First-principles data

| Formula | Space group | Method | Maximum principal long-wavelength index of refraction | E0 (Wemple-DiDomenico model) [eV] |
|---|---|---|---|---|
| PbTi2SnO6 | Amm2 | r2SCAN with the gap of HSE06, with independent particles | 2.38 | 7.0 |